Crystal & Symmetry & Functional & Result \\
\hline
Cs2Pd5Se6 & R-3m, no. 166 & DFT-r2SCAN & unit-cell volume (hexagonal axes, Z = 3) 952.4 Å³ \\
AgSc8In7F48 & R-3, no. 148 & DFT-r2SCAN & unit-cell volume (hexagonal axes) 2884 Å³; number of formula units Z 3; volume per atom 15.02 Å³ \\
delafossite AgInO2 & - & DFT-PBE & unit-cell volume (hexagonal axes) 187.5 Å³; number of formula units Z 3 \\
VMoN & P4/nmm & r2SCAN+SOC & unit-cell volume 66.06 Å³; number of atoms in the cell 6; volume per atom 11.01 Å³ \\
K5AgO2Se & P4/mmm, no. 123 & DFT-r2SCAN & unit-cell volume 255.0 Å³; number of atoms in the cell 9 \\
CsTbSe4 & P4/nbm, no. 125 & r2SCAN+rVV10 & unit-cell volume (Z = 2) 350.6 Å³ \\
AuSbTe3 & P6_3/mmc, no. 194 & r2SCAN+rVV10 & unit-cell volume (Z = 2) 310.9 Å³ \\
Pt2GeSi & Pmn2_1, no. 31 & MACE-MPA-0 (machine-learned potential) & unit-cell volume 127.7 Å³; number of formula units Z 2 \\
BaHBrCl & Pm, no. 6 & DFT-r2SCAN & unit-cell volume (Z = 2) 217.4 Å³ \\
RbAc(SeO3)2 & Cc, no. 9 & DFT-r2SCAN & unit-cell volume (40 atoms) 762.8 Å³ \\
Ba2Au5Zn5 & Pmmm, no. 47 & DFT-r2SCAN & unit-cell volume 253.0 Å³; number of formula units Z 1 \\
Al2NP & P3m1, no. 156 & DFT-PBE & unit-cell volume (4 atoms) 61.07 Å³ \\
Pr2CoGa4Si2 & I4/mmm, no. 139 & DFT-r2SCAN & unit-cell volume 347.6 Å³; number of formula units Z 2; volume per atom 19.31 Å³ \\
MnFeIr3Ni3 & P-4m2, no. 115 & DFT-PBEsol & unit-cell volume (Z = 1) 96.57 Å³; volume per atom 12.07 Å³ \\
Sr2HfZrO6 & Fm-3m & DFT-r2SCAN & unit-cell volume (40 atoms) 564.7 Å³ \\
Yb4Bi3 & I-43d & r2SCAN+rVV10 & unit-cell volume (28 atoms) 838.3 Å³ \\
K2TaCl6 & Fm-3m, no. 225 & DFT-PBEsol & unit-cell volume 925.6 Å³; number of atoms in the cell 36; volume per atom 25.71 Å³ \\
hexagonal ReB2 & P6_3/mmc, no. 194 & r2SCAN+D4 & unit-cell volume 54.06 Å³; number of atoms in the cell 6 \\
AlRh3O6 & R3, no. 146 & DFT-r2SCAN & unit-cell volume (hexagonal axes) 302.4 Å³; number of formula units Z 3; volume per atom 10.08 Å³ \\
Cu2In2Te3S & C2 & DFT-HSE06 & unit-cell volume 449.2 Å³; number of atoms in the cell 16 \\
Cu3Ga & I4/mmm, no. 139 & DFT-r2SCAN & unit-cell volume (Z = 2) 96.96 Å³ \\
W4PCl11 & C2/m, no. 12 & r2SCAN+U+rVV10 & unit-cell volume 1596 Å³; number of atoms in the cell 64 \\
RhPSe & P2_13, no. 198 & DFT-r2SCAN & unit-cell volume 197.9 Å³; number of formula units Z 4 \\
La3YLu2O9 & P3m1, no. 156 & DFT-r2SCAN & unit-cell volume 220.5 Å³; number of formula units Z 1 \\
Li4PdPt & P6/mmm, no. 191 & DFT-PBE & unit-cell volume (Z = 1) 82.86 Å³; volume per atom 13.81 Å³ \\
Hf2TaGe2 & P4/mbm & BEEF-vdW & unit-cell volume 181.2 Å³; number of atoms in the cell 10 \\
L10 CoPt & - & EAM (force field) & unit-cell volume 25.76 Å³; number of formula units Z 1 \\
W3MoCu2Al10 & P4/mmm, no. 123 & DFT-r2SCAN & unit-cell volume 231.4 Å³; number of formula units Z 1 \\
Ag9Sb8O24 & Pm, no. 6 & DFT-r2SCAN & unit-cell volume (41 atoms) 551.9 Å³ \\
TlSrFe4O7 & R3m, no. 160 & DFT-r2SCAN & unit-cell volume (hexagonal axes, 39 atoms) 575.2 Å³ \\
LiScAuGa & F-43m, no. 216 & AM05 & unit-cell volume 255.4 Å³; number of formula units Z 4 \\
1T-PdTe2 & - & DFT-PBE & unit-cell volume 75.81 Å³; number of atoms in the cell 3 \\